[r2SCAN] Ga2SiO4F2 [Pnma, orthorhombic], at 300 K: median free path (heat carriers) = 100 nm, median speed (heat carriers) = 4.0 km/s, median lifetime (heat carriers) = 23 ps